| formula | space group | functional | total magnetization [μB per formula unit] |
|---|---|---|---|
| SrCa5Cd2O8 | Cmmm | r2SCAN | 0.00 |